Fm-3m Co2FeSi(110) on F-43m AlP(110) | r²SCAN+rVV10 with HSE06 band edges (remark: this method failed a lab check: a barrier's change between two metals on one substrate) | Ec − EF at the interface: 0.15 eV | EF − Ev at the interface: 2.11 eV
film of Ir3Si(001) (I4/mcm) on Ba2ZnBi2(010) (Ibam) | r²SCAN+rVV10 with HSE06 band edges (remark: this method failed a lab check: a barrier's change between two metals on one substrate) | Ec − EF at the interface: 0.28 eV | EF − Ev at the interface: -0.25 eV